HfZrSi2O8 (space group I-4m2) was studied in SevenNet-0 (machine-learned potential), where its unit cell volume (24 atoms) equals 267.6 Å³.